Calculated properties

[hybrid DFT (HSE06)] C15 LuIr2: ΔHf = -0.9 eV atom⁻¹
[DFT (r2SCAN)] MgTaN2 (space group P4/mmm): ΔHf = -1.3 eV atom⁻¹